Computed values

ZrIr2SnSb2 [P-4m2, tetragonal] | r²SCAN+rVV10 | unit cell volume (Z = 2): 255.5 Å³
rock salt aluminum nitride | SCAN | unit cell volume (Z = 4): 65.83 Å³
InGaAsSb [Pmm2, orthorhombic] | MACE-MPA-0 (machine-learned potential) | unit cell volume: 119.2 Å³ | number of atoms in the cell: 4
titanium disulfide [R-3m, rhombohedral] | HSE06+D3 | unit cell volume (hexagonal axes, Z = 3): 177.4 Å³
BaSrZr2S6 [P-6m2, hexagonal] | GGA-PBE | unit cell volume: 252.5 Å³ | number of formula units Z: 1
Au3Ag [I4/mmm, tetragonal] | EAM (force field) | unit cell volume: 134.4 Å³ | number of formula units Z: 2 | volume per atom: 16.80 Å³
ScHf3Ta2 [P-62m] | rMS-RPBEl | unit cell volume (6 atoms): 125.1 Å³ | volume per atom: 20.85 Å³
NaTaNb12O33 [Amm2, orthorhombic] | r²SCAN | unit cell volume: 1387 Å³ | number of atoms in the cell: 94
HfTaRe [Imma, orthorhombic] | r²SCAN | unit cell volume: 221.0 Å³ | number of formula units Z: 4
BaBi3Fe3TiO12 [P1] | r²SCAN | unit cell volume: 268.4 Å³ | number of formula units Z: 1
Pt2Si3 [P-3m1, trigonal] | AM05 | unit cell volume (5 atoms): 78.24 Å³
Y3RhAu [P-1, triclinic] | r²SCAN | unit cell volume (10 atoms): 251.6 Å³
InGa3PBi3 [Pmm2, orthorhombic] | GGA-PBEsol | unit cell volume (Z = 1): 237.4 Å³
PbY2O2 [I4/mmm] | r²SCAN+rVV10 | unit cell volume (10 atoms): 203.5 Å³
Sn2GeSe3 [Cm] | GGA-PBEsol | unit cell volume: 296.0 Å³ | number of atoms in the cell: 12
Pd4PtAg5 [P-1, triclinic] | r²SCAN | unit cell volume (10 atoms): 160.1 Å³ | volume per atom: 16.01 Å³
Bi3WO7 [C2, monoclinic] | r²SCAN+U | unit cell volume (44 atoms): 653.4 Å³
Ti4VN4 [I4/m, tetragonal] | r²SCAN | unit cell volume: 185.4 Å³ | number of formula units Z: 2
Au4AgBi [C2/m, monoclinic] | GGA-PBEsol | unit cell volume: 227.0 Å³ | number of atoms in the cell: 12
GeS2 [Fdd2] | r²SCAN (remark: doubtful: it relaxed to a cell whose proportions differ from the given one's by over 8%) | unit cell volume (Z = 24): 2009 Å³
AgZn [R-3m, rhombohedral] | GGA-PBEsol | unit cell volume (hexagonal axes): 92.15 Å³ | number of formula units Z: 3
LuSc3Sn3 [R3c, rhombohedral] | r²SCAN | unit cell volume (hexagonal axes, 42 atoms): 1033 Å³ | volume per atom: 24.59 Å³
gold monoselenide [C2/c, monoclinic] | r²SCAN | unit cell volume: 182.6 Å³ | number of atoms in the cell: 8
Pb2Ti2N3F3 [Pmmm, orthorhombic] | r²SCAN | unit cell volume (10 atoms): 130.8 Å³